DFT results

Q: What does HSE06 + spin-orbit coupling give for holes in RbSc5Te8 [C2/m]?
A: The Seebeck coefficient (1e+18 cm⁻³ doping, 600 K) is 488 uV/K, the Seebeck coefficient (1e+19 cm⁻³ doping, 600 K) is 300 uV/K, the Seebeck coefficient (1e+20 cm⁻³ doping, 600 K) is 142 uV/K and the Seebeck coefficient (1e+21 cm⁻³ doping, 600 K) is 31 uV/K.

Q: What does r2SCAN give for monoclinic SrFeOS [P2₁/m, No. 11]?
A: The effective hole mass parallel to b is 2.9 m_e and the hole mass 6° off the c-axis is 43 m_e.

Q: What does r2SCAN give for Ir4SiP [P4/mmm]?
A: The electrical resistivity along the a axis at 300 K is 6.7 μΩ·cm and the resistivity parallel to c at 300 K is 6.8 μΩ·cm.

Task: estimate the r2SCAN+rVV10 result for tetragonal La₄SnTe₃ [I4/mmm, No. 139].
Answer: E_form -1.67 eV per atom

Task: estimate the HSE06 result for a neutral He interstitial in CsRbAuP [Ama2] (32-atom cell).
Answer: calculated widest band gap in the vicinity of the Fermi level 1.506 eV and calculated highest occupied to lowest unoccupied eigenvalue gap 1.506 eV

Q: What does r2SCAN give for the (110) surface of LaMoO4F [C2/m] (ending in half a plane of O over half a plane of O and Mo)?
A: The γ_surf is 0.60 J/m2.

Q: What does r2SCAN give for Sr2Pt3ZnSn4 [P-4m2]?
A: The mean Bader atomic volume of strontium is 19.4 Å³, the mean Bader atomic volume of platinum is 28.2 Å³, the mean Bader atomic volume of zinc is 18.1 Å³ and the mean Bader atomic volume of tin is 22.8 Å³.

Q: What does r2SCAN give for monoclinic Ag₂CdSiTeS₃ [Cm, No. 8] (temperature: 300 K)?
A: The phonon thermal conductivity (κph) is 0.59 W/m-K, the lattice contribution to thermal conductivity in the isotopically pure limit is 0.60 W/m-K, the phonon thermal conductivity for a grain size of 100 nm is 0.47 W/m-K, the thermal diffusivity due to phonons is 0.38 mm²/s, the CV/V is 1.56 MJ/(m³ K) and the anharmonic linewidth/frequency (heat-capacity-weighted, %) is 6.0.

Task: estimate the r2SCAN result for the (100) surface of CsCl-type LaCd [Pm-3m] (ending in half a plane of Cd over La).
Answer: work function Φ 3.63 eV

Q: What does r2SCAN give for monoclinic Cs₂Tl₃Sb [C2/c, No. 15]?
A: The centre of gravity of the occupied Sb 5s states with respect to the Fermi energy is -8.27 eV, the occupation n_5p per Sb atom is 3.6 and the centre of gravity of the occupied Sb 5p states with respect to the Fermi energy is -1.60 eV.

Q: What does r2SCAN+rVV10 give for orthorhombic La₄IrSe₃ [Cmmm, No. 65]?
A: The perceptual lightness L* is 56, the a* value is 2, the yellowness (b*) is -14 and the C* (CIELAB color) is 14.

Q: What does r2SCAN+rVV10 give for a-(Ta₂O₅)₀.₂₁₂(TeO₂)₀.₇₈₈ (remark: a learned potential made the glass; this method failed its lab check; its conductivities tend to be low)?
A: The diffuson thermal conductivity (Allen-Feldman) at 300 K is 0.563 W/m-K and the thermal diffusivity a (T = 300 K) is 0.272 mm²/s.

Task: estimate the HSE06 result for a vanadium-on-Ta antisite in monoclinic TaVO₅ [P2₁/c, No. 14] (4e (0.06, 0.25, 0.36)).
Answer: acceptor ionization energy (0/-) 2.08 eV, trap depth Ec − Et (0/-) 1.53 eV, trap level Et − Ev (-/2-) 2.85 eV and trap depth Ec − Et (-/2-) 0.75 eV

Q: What does HSE06, corrected for spin-orbit coupling give for monoclinic CuHg(SeO₃)₂ [P2₁/c, No. 14]?
A: The E_form is -0.69 eV per atom.

Task: estimate the r2SCAN+rVV10 result for tetragonal Sr₂CaBiN [P4/mmm, No. 123].
Answer: nearest-neighbour Ca–N distance 2.45 Å, nearest-neighbour Sr–N distance 2.60 Å and nearest-neighbour Sr–Bi distance 3.57 Å

Task: estimate the r2SCAN result for alpha-gadolinium disilicate(010) (terminated by O (out of 3 O) over O, 2 O (out of 3 O) and Si, from the bulk band edges).
Answer: surface ionisation energy 7.48 eV

Task: estimate the rMS-RPBEl result for tetragonal Sc₄TiCd₅ [P4/mmm, No. 123] (biaxial ε∥ = +1%, (110) plane).
Answer: average DOS within approximately ±0.2 eV of the Fermi level 0.797 states/eV per atom, spin polarisation in the vicinity of the Fermi level 1.54 % and max. atomic spin moment ms 0.935 μB

Task: estimate the r2SCAN with HSE06 band edges result for a vacancy on the Bi sublattice (VBi) in tetragonal Hf₃Ni₄Bi₄ [I4̄2m, No. 121] (4e (0, 0, 0.27)) (remark: further charges may be stable).
Answer: photoluminescence linewidth at 300 K for recombination of a valence-band hole with the defect in charge state 0 0.18 eV

Q: What does r2SCAN+rVV10 with HSE06 band edges give for F on S's site in Ag2CdSnSeS3 [Cm] (site 2a at 0.86 0 0.72, in the growth that favours it most)?
A: The formation energy at the VBM for charge state +1 is 0.47 eV and the formation energy at the VBM for charge state -1 is 2.31 eV.

Q: What does mBEEF give for a 2D form of monoclinic Nb₃ReSe₈ [Cm, No. 8] (layer count 1)?
A: The conduction band minimum below the vacuum level is 5.46 eV.

Q: What does r2SCAN give for Ti4PdC2 [Cmcm]?
A: The elastic constant C44 is 86.8 GPa, the elastic constant C55 is 105 GPa and the elastic constant C66 is 128 GPa.

Task: estimate the rev-vdW-DF2 result for trigonal VSn₂SSe₅ [P3m1, No. 156].
Answer: cell volume per atom 23.6 Å³/atom

Task: estimate the r2SCAN+U result for Ga4V2O9 [P-3c1].
Answer: mass-specific heat capacity at 300 K 0.545 J/g·K

Q: What does r2SCAN+rVV10 give for C11H11N5O5 [P-1]?
A: The mean Bader atomic volume of carbon is 8.5 Å³, the mean Bader atomic volume of hydrogen is 3.8 Å³, the mean Bader atomic volume of oxygen is 16.4 Å³ and the mean Bader atomic volume of nitrogen is 13.8 Å³.

Task: estimate the r2SCAN+U result for triclinic Sr₁₀CoFe₄Mo₅O₃₀ [P1, No. 1].
Answer: nearest-neighbour Mo–O distance 1.89 Å, nearest-neighbour Fe–O distance 2.03 Å, nearest-neighbour Co–O distance 2.07 Å and nearest-neighbour Sr–O distance 2.52 Å

Task: estimate the r2SCAN result for orthorhombic ScTi₂PtN [Cmcm, No. 63].
Answer: net magnetization 0.00 μ_B/atom

Q: What does r2SCAN give for K2Sr2UO6 [C2/m]?
A: The effective hole mass parallel to b is 7.1 m_e, the hole effective mass mh* at 5° from [100] is 8.6 m_e and the valence-band hole effective mass at an angle of 5° to the reciprocal axis c* is 35 m_e.

Task: estimate the r2SCAN+rVV10 result for Fm-3m K2S(110) on Pnna GeAsSe(001).
Answer: work of separation 0.286 J/m2, shortest film–substrate distance 3.07 Å and interface dipole (ID) -1.05 eV

Q: What does HSE06 give for tetragonal MoCo₆Ga [P4/mmm, No. 123]?
A: The calculated band gap is 0.00 eV.

Q: What does HSE06 give for tetragonal SrAgSi₃ [I4mm, No. 107]?
A: The E_form is -0.15 eV per atom.

Q: What does r2SCAN give for tetragonal Ca₃ScAg₄ [P4/mmm, No. 123]?
A: The 400–700 nm absorption cross section per volume of a sphere in water in the small-particle limit is 44 μm²/μm³ and the 700–1350 nm absorption cross section per volume of a sphere in water in the small-particle limit is 7.5 μm²/μm³.

Q: What does r2SCAN+rVV10 with HSE06 band edges give for O on Te's site in Rb2Te3 [Pnma] (site 4c at 0.24 0.25 0.78, in the growth that favours it most) (remark: further charges may be stable)?
A: The formation energy at the VBM for charge state +1 is 0.87 eV, the formation energy at the VBM for charge state 0 is 1.23 eV, the formation energy at the VBM for charge state -1 is 2.37 eV and the formation energy at the VBM for charge state -2 is 3.36 eV.